| Compound | Space group | Theory | Refractive index extrapolated to infinite wavelength | ε_∞ | n(589 nm) | Long-wavelength birefringence | Birefringence (λ = 589 nm) | ν_d |
|---|---|---|---|---|---|---|---|---|
| barium lanthanum titanium oxide BaLa₄Ti₄O₁₅ | P3c1 | r2SCAN shifted to the HSE06 gap | 2.21 | 4.87 | 2.27 | 0.117 | 0.127 | 27 |